First-principles data

With LDA, we obtain for ordered NiGe$_{0.5}$Si$_{0.5}$ (space group P2$_{1}$) a unit cell volume (8 atoms) of 93.18 Å³ and a volume per atom of 11.65 Å³.
Calculations on BaIn$_{2}$ (space group Imma) with PBEsol yield a volume of the conventional unit cell (12 atoms) of 373.9 Å³ and a volume per atom of 31.16 Å³.